Simulation summary

r2SCAN+D3(BJ) run on Pt4SeS7 [Pm] finished: volume of the conventional unit cell (12 atoms) = 232.7 Å³
DFT-LDA run on NiAs-type barium oxide finished: volume of the conventional unit cell (Z = 2) = 77.01 Å³
r²SCAN run on Li2RhP2 [Cmce] finished: volume of the conventional unit cell (20 atoms) = 294.8 Å³
HSEsol run on Ga2CuNiZn4 [P4/mmm] finished: volume of the conventional unit cell = 109.4 Å³, number of atoms in the cell = 8, volume per atom = 13.67 Å³
r²SCAN run on SnFeMnNb [F-43m] finished: volume of the conventional unit cell (16 atoms) = 227.6 Å³, volume per atom = 14.22 Å³
HSE run on MoTiHfC2N [Imm2] finished: volume of the conventional unit cell (Z = 2) = 128.2 Å³
GGA-PBEsol run on NaIrSeS [Cm] finished: volume of the conventional unit cell = 151.3 Å³, number of formula units Z = 2
r²SCAN run on ReScC2 [P6_3/mmc] finished: volume of the conventional unit cell (8 atoms) = 85.60 Å³, volume per atom = 10.70 Å³
GGA-PBEsol run on ZnTa3 [Pm-3n] finished: volume of the conventional unit cell (8 atoms) = 133.6 Å³
r2SCAN+rVV10 run on AuPtLa [Ima2] finished: volume of the conventional unit cell = 270.1 Å³, number of atoms in the cell = 12
r²SCAN run on Hf4GaC2 [Cmcm] finished: volume of the conventional unit cell (Z = 4) = 440.2 Å³
r²SCAN run on R-niobium pentoxide finished: volume of the conventional unit cell = 196.4 Å³, number of formula units Z = 2
r²SCAN run on Rh4RuV3 [Amm2] finished: volume of the conventional unit cell (Z = 2) = 215.7 Å³, volume per atom = 13.48 Å³
GGA-PBEsol run on ScIn3O6 [R3] finished: volume of the conventional unit cell (hexagonal axes, Z = 3) = 374.9 Å³
GGA-PBEsol run on Co6Ir [Cmcm] finished: volume of the conventional unit cell = 328.4 Å³, number of atoms in the cell = 28
GGA-PBEsol run on lithium orthoniobate [I4/mmm] finished: volume of the conventional unit cell = 141.6 Å³, number of formula units Z = 2, volume per atom = 8.850 Å³
GGA-PBE run on Pd4SeS7 [R3] finished: volume of the conventional unit cell (hexagonal axes) = 647.3 Å³, number of formula units Z = 3
MEAM (force field) run on titanium nitride finished: volume of the conventional unit cell (Z = 4) = 76.33 Å³
r2SCANh run on InSi2P [Pmn21] finished: volume of the conventional unit cell (8 atoms) = 180.2 Å³, volume per atom = 22.53 Å³
CHGNet 0.3.0 (machine-learned potential) run on AlB2N3 [Cc] finished: volume of the conventional unit cell (24 atoms) = 220.1 Å³
r2SCAN+D3 run on barium pernitride [I4/mmm] finished: volume of the conventional unit cell (Z = 2) = 109.1 Å³, volume per atom = 18.18 Å³
SevenNet-l3i5 (machine-learned potential) run on CdIn8 [I4/mmm] finished: volume of the conventional unit cell (18 atoms) = 493.9 Å³, volume per atom = 27.44 Å³
PET-OMat-S (machine-learned potential) run on Au2PbBaAs2 [P-3m1] finished: volume of the conventional unit cell = 157.6 Å³, number of atoms in the cell = 6
r²SCAN run on CrNaSe2 [R-3m] finished: volume of the conventional unit cell (hexagonal axes, Z = 3) = 248.6 Å³, volume per atom = 20.72 Å³
r²SCAN run on Y5C [P6_3/mmc] finished: volume of the conventional unit cell (12 atoms) = 342.7 Å³
r2SCAN+rVV10 run on Bi3Cu [P-1] finished: volume of the conventional unit cell (80 atoms) = 2354 Å³
rev-vdW-DF2 run on iron ditelluride [P6_3/mmc] finished: volume of the conventional unit cell = 141.4 Å³, number of formula units Z = 2, volume per atom = 23.56 Å³
HSE run on Th3Si2 [P4/mbm] finished: volume of the conventional unit cell (10 atoms) = 256.3 Å³
r2SCAN+rVV10 run on Al2Y4O [I4/mmm] finished: volume of the conventional unit cell (14 atoms) = 334.7 Å³
GGA-PBEsol run on Cd2AsCl [R3m] finished: volume of the conventional unit cell (hexagonal axes, Z = 3) = 342.8 Å³
GGA-PBEsol run on Zn4Pd2GaAl [P-6m2] finished: volume of the conventional unit cell = 121.3 Å³, number of formula units Z = 1, volume per atom = 15.16 Å³
PBE+U run on Mg3FeAlO6 [R3m] finished: volume of the conventional unit cell (hexagonal axes, 33 atoms) = 367.6 Å³, volume per atom = 11.14 Å³